Computed values

With r2SCAN+rVV10 with HSE06 band edges, we obtain for Bi vacancy in BiInSe3 (R3m) a transition level (+/3-) above Ev of 0.40 eV and a transition level (+/3-) below Ec of 0.82 eV.
Calculations on a defect pair of substitutional Cl on the O site and substitutional Be on the Ga site in beta-Ga2O3 (C2/m) with PBE0 yield a double donor level (2+/+) above Ev of 0.73 eV and a donor level (+/0) above Ev of 0.94 eV.
With HSE06, we obtain for C on O's site next to Hf on In's site in bixbyite In2O3 (Ia-3) (remark: at or just beyond a band edge in HSE06) an acceptor level (0/-) above Ev of 2.81 eV and an acceptor level (0/-) below Ec of -0.21 eV.
Calculations on substitutional N on the Te site in Al2CuAgTe4 (I-4) with DD-RSH-CAM yield an acceptor level (0/-) above Ev of 0.08 eV and an acceptor level (0/-) below Ec of 2.47 eV.
With r2SCAN, we obtain for F on O's site next to a vacancy of O in α-Al2O3 (R-3c) a triple donor level (3+/2+) above Ev of 2.28 eV, a double donor level (2+/+) above Ev of 2.86 eV, a donor level (+/0) above Ev of 5.90 eV and an acceptor level (0/-) above Ev of 6.42 eV.
With HSE06, we obtain for N on O's site in amorphous Y2O3 (mean over sites) (remark: this method failed its lab check; a learned potential made the glass) a donor level (+/0) above Ev of 2.35 eV, a donor level (+/0) below Ec of 2.84 eV, an acceptor level (0/-) above Ev of 2.14 eV, an acceptor level (0/-) below Ec of 3.06 eV, a transition level (+/-) above Ev of 2.25 eV and a transition level (+/-) below Ec of 2.95 eV.
Calculations on substitutional O on the As site in MgAs2 (I4122) with HSE06 yield a donor level (+/0) above Ev of 0.58 eV, a donor level (+/0) below Ec of 0.91 eV, an acceptor level (0/-) above Ev of 0.70 eV and an acceptor level (0/-) below Ec of 0.78 eV.
With r2SCAN, we obtain for an oxygen–magnesium divacancy in rock-salt MgO a donor level (+/0) above Ev of -0.05 eV, an acceptor level (0/-) above Ev of 3.00 eV and a double acceptor level (-/2-) above Ev of 4.33 eV.
With DD-RSH-CAM, we obtain for a Ga monovacancy in Ga2Ru (Fddd) an acceptor level (0/-) above Ev of 0.00 eV, an acceptor level (0/-) below Ec of 0.32 eV, a double acceptor level (-/2-) above Ev of 0.00 eV, a double acceptor level (-/2-) below Ec of 0.32 eV, a triple acceptor level (2-/3-) above Ev of 0.00 eV and a triple acceptor level (2-/3-) below Ec of 0.32 eV.
With r2SCAN with HSE06 band edges, we obtain for substitutional Sn on the Bi site in VZn2BiO6 (P-1) (remark: further charges may be stable) a transition level (+/-) above Ev of 2.32 eV and a transition level (+/-) below Ec of 1.73 eV.
Calculations on substitutional Si on the B site in YBS3O12 (C2/c) with r2SCAN with HSE06 band edges yield a transition level (+/-) above Ev of 4.18 eV and a transition level (+/-) below Ec of 3.39 eV.
With r2SCAN with HSE06 band edges, we obtain for a Si monovacancy in Pr4Na5Si4O16F (I-4) (remark: 4f levels left out) a triple donor level (3+/2+) above Ev of 0.81 eV, a triple donor level (3+/2+) below Ec of 5.43 eV, a double donor level (2+/+) above Ev of 1.58 eV, a double donor level (2+/+) below Ec of 4.66 eV, a donor level (+/0) above Ev of 2.03 eV and a donor level (+/0) below Ec of 4.21 eV.
With PBE0, we obtain for Al on Zr's site next to Ta on Hf's site in HfZrO4 (Pc) (an ordered alloy) (remark: the host may rearrange around Al_Zr–Ta_Hf(+2)) a double donor level (2+/+) above Ev of 0.80 eV.
Calculations on a C monovacancy in rhombohedral Al4C3 (Wyck. 6c, x/a = 0, y/b = 0, z/c = 0.22) with DD-RSH-CAM (remark: further charges may be stable) yield a double donor level (2+/+) above Ev of 1.64 eV, a double donor level (2+/+) below Ec of 0.68 eV, a donor level (+/0) above Ev of 1.92 eV and a donor level (+/0) below Ec of 0.40 eV.
With r2SCAN+rVV10 with HSE06 band edges, we obtain for Sb vacancy in InAlSb2 (R3m) (site 3a at 0 0 0.62) (remark: further charges may be stable) a donor level (+/0) above Ev of 0.14 eV, a donor level (+/0) below Ec of 1.02 eV, an acceptor level (0/-) above Ev of 0.35 eV, an acceptor level (0/-) below Ec of 0.81 eV, a double acceptor level (-/2-) above Ev of 0.97 eV and a double acceptor level (-/2-) below Ec of 0.19 eV.
Calculations on substitutional N on the Se site in Ge3SeS2 (P21/m) with HSE06 yield an acceptor level (0/-) above Ev of 0.02 eV and an acceptor level (0/-) below Ec of 0.88 eV.